First-principles data

1. cubic O3SnSr, hole-type charge carriers: HSE06 + spin-orbit coupling Seebeck coefficient at 900 K (doping 1e+18 per cm³) 842 μV/K, Seebeck coefficient at 900 K (doping 1e+19 per cm³) 643 μV/K, Seebeck coefficient at 900 K (doping 1e+20 per cm³) 445 μV/K, Seebeck coefficient at 900 K (doping 1e+21 per cm³) 250 μV/K
2. AgAlGeS4 [I-4], hole-type charge carriers: HSE06 + spin-orbit coupling Seebeck coefficient at 900 K (doping 1e+18 per cm³) 798 μV/K, Seebeck coefficient at 900 K (doping 1e+19 per cm³) 599 μV/K, Seebeck coefficient at 900 K (doping 1e+20 per cm³) 401 μV/K, Seebeck coefficient at 900 K (doping 1e+21 per cm³) 204 μV/K
3. In2MgO6Sn [R3], hole-type charge carriers: HSE06 + spin-orbit coupling Seebeck coefficient at 900 K (doping 1e+18 per cm³) 864 μV/K, Seebeck coefficient at 900 K (doping 1e+19 per cm³) 666 μV/K, Seebeck coefficient at 900 K (doping 1e+20 per cm³) 467 μV/K, Seebeck coefficient at 900 K (doping 1e+21 per cm³) 270 μV/K
4. Pb3SnTe4 [P4/mmm], holes: r2SCAN + spin-orbit coupling (remark: The undoped crystal's own electrons and holes change the coefficient by 10 μV/K or more up to 10¹⁹ per cm³ at 300 K, up to 10¹⁹ at 600 K and up to 10²⁰ at 900 K, and the second set's often at heavier doping and lower temperature too. Those values, of which some even have their sign reversed, hang on the gap, and on giving electrons and holes the same relaxation time. r2SCAN usually makes a gap too narrow. HSE06 gives these bands a gap of 0.06 eV) Seebeck coefficient at 900 K (doping 1e+18 per cm³) -7 μV/K, Seebeck coefficient at 900 K (doping 1e+19 per cm³) 26 μV/K, Seebeck coefficient at 900 K (doping 1e+20 per cm³) 184 μV/K, Seebeck coefficient at 900 K (doping 1e+21 per cm³) 104 μV/K
5. Au2SnF8 [P-1], holes: HSE06 + spin-orbit coupling (remark: The holes are so heavy that they may hop rather than move in bands, which the calculation assumes) Seebeck coefficient at 900 K (doping 1e+18 per cm³) 826 μV/K, Seebeck coefficient at 900 K (doping 1e+19 per cm³) 628 μV/K, Seebeck coefficient at 900 K (doping 1e+20 per cm³) 429 μV/K, Seebeck coefficient at 900 K (doping 1e+21 per cm³) 227 μV/K
6. Bi4PbTe7 [P-3m1], n-type carriers: HSE06 + spin-orbit coupling Seebeck coefficient at 900 K (doping 1e+20 per cm³) -103 μV/K
7. Ag5(AsO4)F2 [Amm2], electrons: r2SCAN + spin-orbit coupling (remark: The undoped crystal's own electrons and holes change the coefficient by 10 μV/K or more up to 10¹⁹ per cm³ at 300 K, up to 10¹⁹ at 600 K and up to 10²⁰ at 900 K, and the second set's often at heavier doping and lower temperature too. Those values hang on the gap, and on giving electrons and holes the same relaxation time. r2SCAN usually makes a gap too narrow. HSE06 gives these bands a gap of 1.15 eV) Seebeck coefficient at 900 K (doping 1e+18 per cm³) -74 μV/K, Seebeck coefficient at 900 K (doping 1e+19 per cm³) -78 μV/K, Seebeck coefficient at 900 K (doping 1e+20 per cm³) -97 μV/K
8. cubic spinel Ge3N4, hole-type charge carriers: HSE06 + spin-orbit coupling Seebeck coefficient at 900 K (doping 1e+18 per cm³) 865 μV/K, Seebeck coefficient at 900 K (doping 1e+19 per cm³) 667 μV/K, Seebeck coefficient at 900 K (doping 1e+20 per cm³) 468 μV/K, Seebeck coefficient at 900 K (doping 1e+21 per cm³) 271 μV/K
9. Te2Y [P4/nmm], n-type carriers: r2SCAN + spin-orbit coupling (remark: The undoped crystal's own electrons and holes change the coefficient by 10 μV/K or more up to 10²¹ per cm³ at 300 K, up to 10²¹ at 600 K and up to 10²¹ at 900 K, and the second set's often at heavier doping and lower temperature too. Those values, of which some even have their sign reversed, hang on the overlap, and on giving electrons and holes the same relaxation time. r2SCAN can close a real gap) Seebeck coefficient at 900 K (doping 1e+18 per cm³) 2 μV/K, Seebeck coefficient at 900 K (doping 1e+19 per cm³) 2 μV/K, Seebeck coefficient at 900 K (doping 1e+20 per cm³) 2 μV/K, Seebeck coefficient at 900 K (doping 1e+21 per cm³) 2 μV/K
10. AgBaSb [P63/mmc], hole-type charge carriers: HSE06 + spin-orbit coupling Seebeck coefficient at 900 K (doping 1e+18 per cm³) 82 μV/K, Seebeck coefficient at 900 K (doping 1e+19 per cm³) 177 μV/K, Seebeck coefficient at 900 K (doping 1e+20 per cm³) 108 μV/K
11. CuCl [Pa-3], holes: r2SCAN + spin-orbit coupling (remark: The undoped crystal's own electrons and holes change the coefficient by 10 μV/K or more up to 10¹⁸ per cm³ at 600 K and up to 10¹⁹ at 900 K, and the second set's often at heavier doping and lower temperature too. Those values, of which some even have their sign reversed, hang on the gap, and on giving electrons and holes the same relaxation time. r2SCAN usually makes a gap too narrow. HSE06 gives these bands a gap of 2.13 eV) Seebeck coefficient at 900 K (doping 1e+18 per cm³) -360 μV/K, Seebeck coefficient at 900 K (doping 1e+19 per cm³) 393 μV/K, Seebeck coefficient at 900 K (doping 1e+20 per cm³) 448 μV/K, Seebeck coefficient at 900 K (doping 1e+21 per cm³) 256 μV/K
12. BaO9Si4 [P-6c2], hole-type charge carriers: HSE06 + spin-orbit coupling Seebeck coefficient at 900 K (doping 1e+18 per cm³) 799 μV/K, Seebeck coefficient at 900 K (doping 1e+19 per cm³) 601 μV/K, Seebeck coefficient at 900 K (doping 1e+20 per cm³) 403 μV/K, Seebeck coefficient at 900 K (doping 1e+21 per cm³) 208 μV/K
13. B6HfO18Sr7 [R-3], hole-type charge carriers: r2SCAN + spin-orbit coupling (remark: The holes are so heavy that they may hop rather than move in bands, which the calculation assumes) Seebeck coefficient at 900 K (doping 1e+18 per cm³) 846 μV/K, Seebeck coefficient at 900 K (doping 1e+19 per cm³) 647 μV/K, Seebeck coefficient at 900 K (doping 1e+20 per cm³) 449 μV/K, Seebeck coefficient at 900 K (doping 1e+21 per cm³) 251 μV/K
14. cristobalite-like GeSe2 [I-42d], n-type carriers: HSE06 + spin-orbit coupling Seebeck coefficient at 900 K (doping 1e+18 per cm³) -659 μV/K, Seebeck coefficient at 900 K (doping 1e+19 per cm³) -461 μV/K, Seebeck coefficient at 900 K (doping 1e+20 per cm³) -270 μV/K, Seebeck coefficient at 900 K (doping 1e+21 per cm³) -127 μV/K
15. CaNiF6 [R-3], electrons: r2SCAN+U + spin-orbit coupling (remark: The electrons are so heavy that they may hop rather than move in bands, which the calculation assumes) Seebeck coefficient at 900 K (doping 1e+18 per cm³) -892 μV/K, Seebeck coefficient at 900 K (doping 1e+19 per cm³) -693 μV/K, Seebeck coefficient at 900 K (doping 1e+20 per cm³) -495 μV/K, Seebeck coefficient at 900 K (doping 1e+21 per cm³) -295 μV/K
16. C12H12CdN12 [P-1], holes: r2SCAN + spin-orbit coupling (remark: The holes are so heavy that they may hop rather than move in bands, which the calculation assumes) Seebeck coefficient at 900 K (doping 1e+18 per cm³) 836 μV/K, Seebeck coefficient at 900 K (doping 1e+19 per cm³) 638 μV/K, Seebeck coefficient at 900 K (doping 1e+20 per cm³) 440 μV/K, Seebeck coefficient at 900 K (doping 1e+21 per cm³) 242 μV/K
17. YHfF7 [P21], electrons: HSE06 + spin-orbit coupling Seebeck coefficient at 900 K (doping 1e+18 per cm³) -755 μV/K, Seebeck coefficient at 900 K (doping 1e+19 per cm³) -557 μV/K, Seebeck coefficient at 900 K (doping 1e+20 per cm³) -359 μV/K, Seebeck coefficient at 900 K (doping 1e+21 per cm³) -166 μV/K
18. B12H12Sr [P31c], n-type carriers: r2SCAN + spin-orbit coupling Seebeck coefficient at 900 K (doping 1e+18 per cm³) -816 μV/K, Seebeck coefficient at 900 K (doping 1e+19 per cm³) -618 μV/K, Seebeck coefficient at 900 K (doping 1e+20 per cm³) -421 μV/K, Seebeck coefficient at 900 K (doping 1e+21 per cm³) -233 μV/K
19. AgO8W2Y [C2/m], hole-type charge carriers: r2SCAN + spin-orbit coupling Seebeck coefficient at 900 K (doping 1e+18 per cm³) 776 μV/K, Seebeck coefficient at 900 K (doping 1e+19 per cm³) 578 μV/K, Seebeck coefficient at 900 K (doping 1e+20 per cm³) 379 μV/K, Seebeck coefficient at 900 K (doping 1e+21 per cm³) 179 μV/K
20. AgAlSeTe [I212121], hole-type charge carriers: r2SCAN + spin-orbit coupling Seebeck coefficient at 900 K (doping 1e+18 per cm³) 740 μV/K, Seebeck coefficient at 900 K (doping 1e+19 per cm³) 542 μV/K, Seebeck coefficient at 900 K (doping 1e+20 per cm³) 347 μV/K, Seebeck coefficient at 900 K (doping 1e+21 per cm³) 169 μV/K
21. AuO2Y [R-3m], hole-type charge carriers: r2SCAN + spin-orbit coupling Seebeck coefficient at 900 K (doping 1e+18 per cm³) 833 μV/K, Seebeck coefficient at 900 K (doping 1e+19 per cm³) 635 μV/K, Seebeck coefficient at 900 K (doping 1e+20 per cm³) 437 μV/K, Seebeck coefficient at 900 K (doping 1e+21 per cm³) 240 μV/K
22. AlGaTe4Zn [I-4], hole-type charge carriers: r2SCAN + spin-orbit coupling Seebeck coefficient at 900 K (doping 1e+18 per cm³) 642 μV/K, Seebeck coefficient at 900 K (doping 1e+19 per cm³) 445 μV/K, Seebeck coefficient at 900 K (doping 1e+20 per cm³) 254 μV/K, Seebeck coefficient at 900 K (doping 1e+21 per cm³) 103 μV/K
23. BaCa2In6O12 [P-6], n-type carriers: HSE06 + spin-orbit coupling Seebeck coefficient at 900 K (doping 1e+18 per cm³) -472 μV/K, Seebeck coefficient at 900 K (doping 1e+19 per cm³) -278 μV/K, Seebeck coefficient at 900 K (doping 1e+20 per cm³) -110 μV/K
24. BiO3Sc [Pnma], n-type carriers: HSE06 + spin-orbit coupling Seebeck coefficient at 900 K (doping 1e+18 per cm³) -779 μV/K, Seebeck coefficient at 900 K (doping 1e+19 per cm³) -580 μV/K, Seebeck coefficient at 900 K (doping 1e+20 per cm³) -382 μV/K, Seebeck coefficient at 900 K (doping 1e+21 per cm³) -187 μV/K